DFT results

## TiZrMgO5 in No. 38
r²SCAN results
unit-cell volume (Z = 4): 398.1 Å³

## VCu2MgTe4 in No. 121
PET-OMat-S (machine-learned potential) results
conventional cell volume: 457.8 Å³
number of atoms in the cell: 16

## Al3Ga3TlSb7 in No. 160
PBEsol results
cell volume (hexagonal axes): 1261 Å³
number of formula units Z: 3

## AlBeBO4 in No. 7
HSE06 results
volume of the conventional unit cell (14 atoms): 119.7 Å³

## ordered Ga0.5Al0.5N in No. 156
PET-OMAD-S (machine-learned potential) results
unit cell volume: 43.72 Å³
number of atoms in the cell: 4
volume per atom: 10.93 Å³

## ordered Hg0.25Zn0.75Te in No. 8
HSE06 results
volume of the conventional unit cell: 488.7 Å³
number of atoms in the cell: 16

## LiBGeS4 in I-4
PBEsol results
cell volume V: 261.8 Å³
number of formula units Z: 2

## Hf4Pd in I4/mmm
r²SCAN results
unit cell volume (Z = 2): 205.4 Å³

## WTiO5 in No. 26
PBE results
volume of the conventional unit cell (14 atoms): 232.1 Å³
volume per atom: 16.58 Å³

## PdBa4 in No. 43
MACE-MPA-0 (machine-learned potential) results
volume of the unit cell (40 atoms): 2185 Å³

## V5TiC4 in No. 83
SevenNet-l3i5 (machine-learned potential) results
conventional cell volume: 96.63 Å³
number of atoms in the cell: 10

## Zn2RhScLa2 in No. 139
HSE06 results
unit cell volume (Z = 4): 552.9 Å³

## ReMnNb10 in No. 139
r²SCAN results
unit cell volume: 410.0 Å³
number of formula units Z: 2
volume per atom: 17.09 Å³

## AlGaCuHf in No. 47
PBEsol results
volume of the conventional unit cell: 61.90 Å³
number of atoms in the cell: 4

## AlNi6Hf in No. 38
PBEsol results
volume of the unit cell: 560.5 Å³
number of formula units Z: 6

## K3NaCr2O8 in P-3m1
PBE results
unit-cell volume (14 atoms): 233.8 Å³